formula & space group & system & theory & remark & result \\
\hline
gamma-GaSe & R3m & Cl on Se's site, site 3a at 0 0 0.48 & r2SCAN+rVV10 with HSE06 band edges & - & charge-state transition level (−/+) referenced to the VBM 1.14 eV; charge-state transition level (−/+) under the CBM 0.70 eV \\
Cd4OS3 & Pmn21 & S vacancy, site 2a at 0 0.15 0.61 & DD-RSH-CAM & further charges may be stable & charge-state transition level (0/2+) referenced to the VBM 2.03 eV; charge-state transition level (0/2+) under the CBM 0.30 eV \\
Ba$_{5}$Pt$_{2}$O$_{9}$ & P321, #150 & C$_\text{O}$, Wyck. 3f, x/a = 0.15, y/b = 0, z/c = 0.5 & hybrid DFT (HSE06) & - & charge-state transition level (0/+) referenced to the VBM 0.69 eV; charge-state transition level (0/+) under the CBM 2.98 eV; charge-state transition level (−/0) referenced to the VBM 1.56 eV; charge-state transition level (−/0) under the CBM 2.11 eV; charge-state transition level (2−/−) referenced to the VBM 3.38 eV; charge-state transition level (2−/−) under the CBM 0.30 eV \\
Ba3InSe4Br & I4/mcm & interstitial H & r2SCAN+rVV10 with HSE06 band edges & - & charge-state transition level (−/+) referenced to the VBM 1.96 eV; charge-state transition level (−/+) under the CBM 1.19 eV \\
ZnRh$_{2}$O$_{4}$ spinel & - & In$_\text{Zn}$ & r2SCAN with HSE06 band edges & further charges may be stable & charge-state transition level (0/+) referenced to the VBM 2.81 eV; charge-state transition level (0/+) under the CBM 0.09 eV \\
orthorhombic-II HfO$_{2}$ & - & N$_\text{O}$, 4c site (0.48, 0.25, 0.84) & r2SCAN with HSE06 band edges & further charges may be stable & charge-state transition level (−/0) referenced to the VBM 1.84 eV; charge-state transition level (−/0) under the CBM 3.14 eV \\
ordered Sn$_{0.5}$Ge$_{0.5}$O$_{2}$ & Cmmm, #65 & Cl$_\text{O}$, crystallographic site 4i, (x, y, z) = (0, 0.32, 0) & hybrid DFT (HSE06) & - & charge-state transition level (0/+) referenced to the VBM 2.95 eV; charge-state transition level (0/+) under the CBM 0.02 eV \\
KBH$_{4}$ & P4$_{2}$/nmc, #137 & H$_\text{i}$ & hybrid DFT (HSE06) & - & charge-state transition level (0/+) referenced to the VBM 4.30 eV; charge-state transition level (0/+) under the CBM 3.10 eV; charge-state transition level (−/0) referenced to the VBM 4.34 eV; charge-state transition level (−/0) under the CBM 3.06 eV \\
double perovskite Ba$_{2}$ZnMoO$_{6}$ & - & La$_\text{Ba}$ & r2SCAN with HSE06 band edges & further charges may be stable & charge-state transition level (0/+) referenced to the VBM 3.05 eV; charge-state transition level (0/+) under the CBM 0.58 eV \\
Ag$_{2}$CdGeTeSe$_{3}$ & Cm, #8 & Al$_\text{Ge}$ & r2SCAN+rVV10 with HSE06 band edges & - & charge-state transition level (−/0) referenced to the VBM 0.01 eV; charge-state transition level (−/0) under the CBM 0.69 eV \\
LaZnPO & P4/nmm, #129 & P$_\text{O}$ & hybrid DFT (HSE06) & - & charge-state transition level (+/3+) referenced to the VBM 0.66 eV; charge-state transition level (+/3+) under the CBM 0.78 eV; charge-state transition level (−/+) referenced to the VBM 1.06 eV; charge-state transition level (−/+) under the CBM 0.38 eV \\
bixbyite In$_{2}$O$_{3}$ & - & Mg$_\text{In}$-N$_\text{O}$ pair & PBE0 & at or just beyond a band edge in HSE06 & charge-state transition level (2−/−) referenced to the VBM 3.02 eV; charge-state transition level (2−/−) under the CBM 0.28 eV \\
Ga$_{2}$GeTe & I$\bar{4}$2d, #122 & Mg$_\text{Ga}$ & r2SCAN+rVV10 with HSE06 band edges & - & charge-state transition level (−/0) referenced to the VBM 0.01 eV; charge-state transition level (−/0) under the CBM 1.12 eV \\
ordered Ga$_{0.5}$Al$_{0.5}$N & P3m1, #156 & N$_\text{Al}$ & r2SCAN with HSE06 band edges & - & charge-state transition level (+/2+) referenced to the VBM 0.84 eV; charge-state transition level (+/2+) under the CBM 3.37 eV; charge-state transition level (0/+) referenced to the VBM 1.93 eV; charge-state transition level (0/+) under the CBM 2.28 eV; charge-state transition level (−/0) referenced to the VBM 2.46 eV; charge-state transition level (−/0) under the CBM 1.75 eV \\
wolframite-type GaTaO$_{4}$ & P2/c, #13 & W$_\text{Ta}$ & hybrid DFT (HSE06) & - & charge-state transition level (3−/2−) referenced to the VBM 5.01 eV; charge-state transition level (3−/2−) under the CBM 0.17 eV \\
Cs$_{2}$SO$_{4}$ & Pnma, #62 & F$_\text{O}$, 4c site (0.44, 0.25, 0.59) & hybrid DFT (HSE06) & - & charge-state transition level (−/+) referenced to the VBM 3.58 eV; charge-state transition level (−/+) under the CBM 3.44 eV \\
Bi$_{2}$Pt$_{2}$O$_{7}$ pyrochlore & - & H$_\text{i}$ & DD-RSH-CAM & - & charge-state transition level (0/+) referenced to the VBM 1.78 eV; charge-state transition level (0/+) under the CBM 0.68 eV \\
Na$_{2}$Cu$_{4}$S$_{3}$ & C2/m, #12 & N$_\text{S}$, crystallographic site 4i, (x, y, z) = (0.35, 0, 0.46) & hybrid DFT (HSE06) & - & charge-state transition level (−/0) referenced to the VBM 0.03 eV; charge-state transition level (−/0) under the CBM 0.74 eV \\
non-crystalline LaAlO (atomic ratio La:Al:O = 20:20:60) & - & Ge$_\text{Al}$, site-averaged & DFT (r2SCAN) & the same calculation in HSE06 failed its lab check; a learned potential made the glass & charge-state transition level (0/+) referenced to the VBM 3.55 eV; charge-state transition level (−/0) referenced to the VBM 1.93 eV; charge-state transition level (−/+) referenced to the VBM 2.74 eV \\
Sr2MgMoO6 & I4/m & Mg on Mo's site & hybrid DFT (HSE06) & - & charge-state transition level (3−/−) referenced to the VBM 1.76 eV; charge-state transition level (3−/−) under the CBM 1.79 eV; charge-state transition level (4−/3−) referenced to the VBM 1.98 eV; charge-state transition level (4−/3−) under the CBM 1.56 eV \\
K$_{4}$BeP$_{2}$ & R$\bar{3}$m, #166 & Ba$_\text{K}$, 6c site (0, 0, 0.21) & r2SCAN+rVV10 with HSE06 band edges & further charges may be stable & charge-state transition level (0/+) referenced to the VBM 1.81 eV; charge-state transition level (0/+) under the CBM 0.08 eV \\
beta-Ge$_{3}$N$_{4}$ & - & V$_\text{Ge}$ & hybrid DFT (HSE06) & - & charge-state transition level (−/0) referenced to the VBM 2.84 eV; charge-state transition level (−/0) under the CBM 0.86 eV; charge-state transition level (4−/3−) referenced to the VBM 2.89 eV; charge-state transition level (4−/3−) under the CBM 0.81 eV \\
BaSb$_{2}$O$_{6}$ & P$\bar{3}$1m, #162 & C$_\text{O}$ & r2SCAN with HSE06 band edges & further charges may be stable & charge-state transition level (−/0) referenced to the VBM 4.04 eV; charge-state transition level (−/0) under the CBM 0.79 eV; charge-state transition level (2−/−) referenced to the VBM 4.17 eV; charge-state transition level (2−/−) under the CBM 0.66 eV \\
Th3P4-type Zr$_{3}$N$_{4}$ & - & Nb$_\text{Zr}$ & hybrid DFT (HSE06) & - & charge-state transition level (0/+) referenced to the VBM 1.56 eV; charge-state transition level (0/+) under the CBM 0.00 eV \\
antiperovskite Ca3BiN & Pm-3m & Nd on Ca's site & hybrid DFT (HSE06) & 4f levels left out & charge-state transition level (0/+) referenced to the VBM 1.05 eV; charge-state transition level (0/+) under the CBM 0.00 eV \\
Tc$_{3}$Se$_{4}$I & P2$_{1}$/c, #14 & V$_\text{Tc}$, site multiplicity 4, Wyckoff letter e, coordinates 0.04 0.06 0.66 & r2SCAN+rVV10 with HSE06 band edges & further charges may be stable & charge-state transition level (0/+) referenced to the VBM 0.26 eV; charge-state transition level (0/+) under the CBM 1.19 eV; charge-state transition level (−/0) referenced to the VBM 0.81 eV; charge-state transition level (−/0) under the CBM 0.64 eV; charge-state transition level (2−/−) referenced to the VBM 1.25 eV; charge-state transition level (2−/−) under the CBM 0.20 eV \\
CuGa2AsTe2 & I-4m2 & N on Te's site & DD-RSH-CAM & - & charge-state transition level (−/0) referenced to the VBM 0.03 eV; charge-state transition level (−/0) under the CBM 1.14 eV \\
θ-AlF$_{3}$ & - & H$_\text{i}$ & hybrid DFT (HSE06) & - & charge-state transition level (−/+) referenced to the VBM 6.88 eV; charge-state transition level (−/+) under the CBM 3.15 eV \\
TmAcWO$_{6}$ & P312, #149 & Gd$_\text{Ac}$ & hybrid DFT (HSE06) & further charges may be stable; 4f levels left out & charge-state transition level (0/2+) referenced to the VBM 0.86 eV; charge-state transition level (0/2+) under the CBM 3.82 eV \\
ZnTe & F$\bar{4}$3m, #216 & V$_\text{Zn}$ & DFT (r2SCAN) & - & charge-state transition level (−/0) referenced to the VBM 0.15 eV; charge-state transition level (2−/−) referenced to the VBM 0.34 eV \\
Cu$_{2}$CdSnSe$_{2}$S$_{2}$ & C2, #5 & Mg$_\text{Cu}$ & r2SCAN with HSE06 band edges & - & charge-state transition level (0/+) referenced to the VBM 0.85 eV; charge-state transition level (0/+) under the CBM 0.01 eV \\
BiS$_{2}$ & C2/m, #12 & F$_\text{S}$, crystallographic site 4i, (x, y, z) = (0.16, 0, 0.84) & hybrid DFT (HSE06) & - & charge-state transition level (−/+) referenced to the VBM 1.52 eV; charge-state transition level (−/+) under the CBM 0.17 eV \\